First-principles data

As measured, KH (Fm-3m) has a density of 1.47 g/cm³ (B1) and a = 5.71 Å (rock salt).
Task: estimate the PBEsol result for KH (Fm-3m).
Answer: density 1.514 g/cm^3, average nearest-neighbor distance ⟨d_NN⟩ 2.802 Å, unit-cell edge length a 5.604 Å and average nearest-neighbor distance at the 6-coordinate K site 2.802 Å

Task: estimate the r2SCAN result for Na4CrH5 (P4/nmm).
Answer: density 1.78 g/cm^3, cohesive energy per atom 2.05 eV/atom and density of states at the Fermi level 0.06 per eV per atom

In the lab, Zr(IO3)4 (P4/n) shows a density of 5.01 g/cm³ (single crystal, direct density measurement).
Q: What does r2SCAN+rVV10 give for Zr(IO3)4 (P4/n)?
A: The density is 5.09 g/cm^3, the energy above the convex hull of competing phases is -42 meV/atom and the cohesive energy per atom is 3.66 eV/atom.

Task: estimate the r2SCAN+rVV10 result for SiOSe (P21/c).
Answer: density 3.25 g/cm^3, energy above the convex hull of competing phases 87 meV/atom and cohesive energy per atom 5.15 eV/atom

Task: estimate the r2SCAN result for Li2Sr2Hg (I4/mmm).
Answer: density 4.06 g/cm^3, energy above the convex hull of competing phases 8 meV/atom, cohesive energy per atom 1.68 eV/atom and density of states at the Fermi level 0.76 per eV per atom

Q: What does rev-vdW-DF2 give for ZrIBr (Pmn21)?
A: The density is 5.77 g/cm^3.

Q: What does PBE give for NaZr4S8 (P-3m1) (non-spin-polarized)?
A: The density is 3.20 g/cm^3, the cohesive energy per atom is 5.46 eV/atom and the density of states at the Fermi level is 0.38 per eV per atom.

Task: estimate the r2SCAN result for LuAl2F9 (P-3m1).
Answer: density 3.98 g/cm^3, energy above the convex hull of competing phases 45 meV/atom and cohesive energy per atom 5.62 eV/atom

Q: What does r2SCAN give for Hf7Ge3O20 (C2)?
A: The density is 9.13 g/cm^3 and the cohesive energy per atom is 6.95 eV/atom.

In the lab, HgIn2Te4 (I-4) shows a density of 6.3 g/cm³ (defect chalcopyrite (uncertain)).
Task: estimate the PBE result for defect chalcopyrite HgIn2Te4.
Answer: density 5.99 g/cm^3, energy above the convex hull of competing phases -22 meV/atom and cohesive energy per atom 2.37 eV/atom

Task: estimate the r2SCAN result for SrMg2As2 (P-3m1).
Answer: density 3.80 g/cm^3 and cohesive energy per atom 3.35 eV/atom

Task: estimate the r2SCAN result for Fe6CN (P312).
Answer: density 7.37 g/cm^3, energy above the convex hull of competing phases 117 meV/atom, cohesive energy per atom 4.99 eV/atom and density of states at the Fermi level 0.41 per eV per atom

Q: What does r2SCAN give for ScRh2Sn2 (P-3m1)?
A: The density is 8.46 g/cm^3, the cohesive energy per atom is 5.04 eV/atom and the density of states at the Fermi level is 0.30 per eV per atom.

Task: estimate the r2SCAN result for CaSn (Cmcm).
Answer: density 4.35 g/cm^3, energy above the convex hull of competing phases -44 meV/atom, cohesive energy per atom 3.42 eV/atom and density of states at the Fermi level 0.41 per eV per atom

Task: estimate the r2SCAN result for Cr3Zn2C (P-3m1).
Answer: density 6.59 g/cm^3, energy above the convex hull of competing phases 124 meV/atom, cohesive energy per atom 3.44 eV/atom and density of states at the Fermi level 0.44 per eV per atom

Q: What does r2SCAN+rVV10 give for CeFe2P2 (I4/mmm)?
A: The density is 7.13 g/cm^3, the energy above the convex hull of competing phases is 13 meV/atom, the cohesive energy per atom is 5.15 eV/atom and the density of states at the Fermi level is 0.39 per eV per atom.

When CuInS2 (chalcopyrite, I-42d) is measured, the density is 4.75 g/cm³.
Q: What does r2SCAN give for CuAu-ordered CuInS2 (P-4m2)?
A: The density is 4.74 g/cm^3, the energy above the convex hull of competing phases is -42 meV/atom and the cohesive energy per atom is 3.69 eV/atom.

Q: What does r2SCAN+rVV10 give for K8Li6Be6SiF30 (Pm-3)?
A: The density is 2.07 g/cm^3 and the cohesive energy per atom is 4.76 eV/atom.

As measured, KCu3S2 (C2/m) has a density of 4.46 g/cm³ (CsAg3S2 type, X-ray density, X-ray diffraction).
Q: What does r2SCAN give for KCu3S2 (C2/m)?
A: The density is 4.50 g/cm^3 and the cohesive energy per atom is 3.66 eV/atom.

Q: What does r2SCAN give for CsRhAgAs (P4/nmm)?
A: The density is 6.40 g/cm^3, the cohesive energy per atom is 3.37 eV/atom and the density of states at the Fermi level is 0.322 per eV per atom.

Task: estimate the r2SCAN result for Sr2RuTcO6 (Cmcm).
Answer: density 6.37 g/cm^3, energy above the convex hull of competing phases 11 meV/atom and cohesive energy per atom 5.55 eV/atom

Task: estimate the rev-vdW-DF2 result for GeHCl3 (P63).
Answer: density 2.33 g/cm^3 and energy above the convex hull of competing phases 30 meV/atom

Q: What does r2SCAN+rVV10 give for Tl2Cd3Cl8 (R-3m)?
A: The density is 4.50 g/cm^3, the energy above the convex hull of competing phases is 43 meV/atom and the cohesive energy per atom is 2.82 eV/atom.

When GaP (F-43m) is measured, the density is 4.13 g/cm³ (zincblende, 300 K) and a = 5.445 Å (sphalerite).
Q: What does PBEsol give for zinc-blende GaP?
A: The density is 4.155 g/cm^3, the average nearest-neighbor distance ⟨d_NN⟩ is 2.356 Å, the unit-cell edge length a is 5.440 Å and the average nearest-neighbor distance at the 4-coordinate P site is 2.356 Å.

Task: estimate the r2SCAN+rVV10 result for PbCl4 (P-43m).
Answer: density 3.91 g/cm^3, energy above the convex hull of competing phases 118 meV/atom and cohesive energy per atom 2.51 eV/atom

Measurements on LaTe2 (Fe2As structure, P4/nmm) find a density of 6.82 g/cm³.
Q: What does r2SCAN+rVV10 give for LaTe2 (P21/c)?
A: The density is 6.81 g/cm^3, the energy above the convex hull of competing phases is -11 meV/atom, the cohesive energy per atom is 4.72 eV/atom and the density of states at the Fermi level is 0.06 per eV per atom.

In the lab, SrCO3 (strontianite, Pnma) shows a density of 3.7 g/cm³ (298 K).
Task: estimate the r2SCAN result for post-aragonite SrCO3.
Answer: density 4.22 g/cm^3, energy above the convex hull of competing phases 91 meV/atom and cohesive energy per atom 5.96 eV/atom

Q: What does r2SCAN give for CaCdSi2O6 (C2/c)?
A: The density is 4.15 g/cm^3, the energy above the convex hull of competing phases is 23 meV/atom and the cohesive energy per atom is 5.75 eV/atom.

Q: What does r2SCAN give for TlMo2F7 (I4/mmm)?
A: The density is 6.32 g/cm^3, the energy above the convex hull of competing phases is 118 meV/atom and the cohesive energy per atom is 4.29 eV/atom.

Task: estimate the r2SCAN result for KYO(CO3) (P-6m2).
Answer: density 3.51 g/cm^3 and cohesive energy per atom 5.93 eV/atom

Task: estimate the r2SCAN result for SrPtSi2As (I4mm).
Answer: density 7.04 g/cm^3, cohesive energy per atom 4.66 eV/atom and density of states at the Fermi level 0.20 per eV per atom

Task: estimate the r2SCAN result for SrPbTi2O6 (Imm2).
Answer: density 6.59 g/cm^3 and cohesive energy per atom 6.09 eV/atom